Within PET-MAD-S 1.6 (machine-learned potential), VNb2CN2 [I4/mmm] is found to have a unit cell volume (12 atoms) of 125.5 Å³.

Within rev-vdW-DF2, SnGeSeTe3 [Cmc21, no. 36] is found to have a unit cell volume (24 atoms) of 711.2 Å³.

Within PBEsol+D3(BJ), beryllium telluride (BeTe) [R-3m, no. 166] is found to have a unit cell volume (hexagonal axes, Z = 6) of 254.5 Å³ and a volume per atom of 21.21 Å³.

Within DFT-r2SCAN, strontium calcium zinc nitride (SrCaZnN2) [I4mm, no. 107] is found to have a unit cell volume (10 atoms) of 175.7 Å³ and a volume per atom of 17.57 Å³.

Within DFT-PBEsol, wurtzite InN [P63mc] is found to have a unit cell volume (4 atoms) of 62.00 Å³.

Within PET-OMAD-S+D3(BJ) (machine-learned potential), potassium mercury antimonide (KHgSb) [P63/mmc, no. 194] is found to have a unit cell volume (6 atoms) of 185.0 Å³ and a volume per atom of 30.84 Å³.

Within DFT-r2SCAN, lead tin selenide (Pb7SnSe8) [Fm-3m, no. 225] is found to have a unit cell volume (Z = 4) of 1870 Å³.

zirconium vanadium silicide (Zr2V3Si) [P63/mmc, no. 194] was studied in DFT-r2SCAN, where its unit cell volume (Z = 2) equals 200.9 Å³.

Within DFT-r2SCAN, yttrium nitride (Y4N3) [R-3m, no. 166] is found to have a unit cell volume (hexagonal axes) of 364.4 Å³, a number of formula units Z of 3 and a volume per atom of 17.35 Å³.

ordered TiS1.5Se0.5 [C2/m, no. 12] was studied in r2SCAN+D3(BJ)-ATM, where its unit cell volume (24 atoms) equals 479.9 Å³.

Within DFT-r2SCAN, AlFe2B2 MAB phase is found to have a unit cell volume of 90.56 Å³ and a number of formula units Z of 2.

Within PET-MAD-S 1.6 (machine-learned potential), intermetallic Ca3Pd2Au [P4/mmm, no. 123] is found to have a unit cell volume (6 atoms) of 133.0 Å³ and a volume per atom of 22.17 Å³.